Computed values

- YWN3 in P2_1/m, at T = 300 K: r²SCAN median free path (heat carriers) 38 nm, median speed (heat carriers) 2.9 km/s, median lifetime (heat carriers) 13 ps
- rhombohedral perovskite barium cerium oxide, holes in the valence band: r2SCAN with spin–orbit coupling highest power factor over relaxation time (with a coefficient of at least 100 microvolt per K, 300 K) 10 ×10¹⁰ W/(m K² s)